Within r2SCAN with HSE06 band edges, substitutional lanthanum on the barium site in Ba1 O3 Sr2 [Immm] (remark: further charges may be stable) is found to have a (+1/0) level relative to the valence band maximum of 3.92 eV and a (+1/0) level's depth below the conduction band minimum of 0.01 eV.

Bi1 Ca4 O1 P1 [I4mm] was studied in r²SCAN, where its ε(0) equals 20.5.

Within r2SCAN+SOC, ikaite (CaCO3·6H2O) is found to have a spin splitting ΔEVB of 0.00 meV, a linear-in-k valence-band spin-splitting parameter of 0.00 eV Å, a conduction-band spin splitting of 0.00 meV and a CB spin-splitting coefficient α of 0.00 eV Å.

Na3 Pu2 S6 U1 [C2/m] was studied in r²SCAN, where its electron band mass equals 6.00 m0.

Within r2SCAN with HSE06 band edges, substitutional fluorine on the sulfur site in alpha-zinc aluminum sulfide (in the growth that favours it most) (remark: further charges may be stable) is found to have a formation energy with the Fermi level at midgap of 0.91 eV.

Within r2SCAN+rVV10, Cl6 Ir1 K2 Li1 [P-3m1] is found to have an electron effective mass mn* (density of states) of 3.5 m0, a conduction band effective density of states Nc at 300 K of 1.7e+20 cm^-3, an energy separation between the two lowest conduction bands of 0.46 eV, an effective mass of a hole (m*h) of 2.9 m0, a hole density-of-states effective mass of 5.6 m0 and a valence-band effective DOS at 300 K of 3.3e+20 cm^-3.

Within r²SCAN, Nb3 Te4 [C2/m] is found to have a C44 of 43.3 GPa, a C55 of 37.0 GPa, a C66 of 45.9 GPa, a C15 of -6.2 GPa, a C25 of 12.3 GPa and a C35 of 12.1 GPa.

Ce2 F4 Te1 [R-3m] was studied in HSE06, where its computed band gap equals 2.85 eV.

Measurements on ThRh3 (Pm-3m) find a formation enthalpy of -321.7 kJ/mol (cubic, 298 K). Within MACE-MPA-0 (a learned potential that was trained on PBE), at its own relaxed structure and not DFT's, L12 ThRh3 is found to have a formation energy of -0.72 eV/atom.

Within r²SCAN, Sc6Rh5Pd [Immm] is found to have a hyperbolic bandwidth of 0.00 eV and a mean imaginary dielectric constant ε₂ due to interband transitions at wavelengths of 800 to 2500 nm of 30.

Within r2SCAN+rVV10 with HSE06 band edges, the P4/nmm BaZrN2(001)/P6_3/mmc WSe2(0001) heterojunction is found to have a valence band offset ΔEv (positive if lower in WSe2) of 0.826 eV and a conduction band offset ΔEc (positive if lower in WSe2) of 1.39 eV.

Within r²SCAN, ZrTaOs [Imma] is found to have a maximum ρλ over the transport axes of 18.2 ×10⁻¹⁶ Ω m².

Within r²SCAN, H9 Na2 Re1 [Pnma] is found to have an electron effective mass mn* (density of states) of 2.5 m0, a conduction band effective density of states Nc at 300 K of 1e+20 cm^-3, an energy separation between the two lowest conduction bands of 0.01 eV, an effective mass of a hole (m*h) of 6.2 m0, a hole density-of-states effective mass of 8.1 m0 and a valence-band effective DOS at 300 K of 5.8e+20 cm^-3.

Within r²SCAN, Sc3PS2 [Immm] (anion: S) is found to have a hydrolysis reaction energy ΔE for H2S generation of -1.90 eV per H₂O.

In experiments on UBr2Cl (phase not stated), the formation enthalpy is -750.6 kJ/mol (single crystal, 298.15 K, solution calorimetry). UBr2Cl [Cmcm] was studied in r2SCAN+rVV10, where its energy above the convex hull equals 10 meV/atom, its cohesive energy of the solid equals 4.53 eV/atom, its theoretical density equals 6.23 g/cm^3 and its E_form (SOC) equals -1.915 eV/atom.

Within HSE06, CaMg7 [P-6m2] (remark: doubtful: it includes the strain energy of another functional's geometry) is found to have a formation energy of 0.02 eV/atom.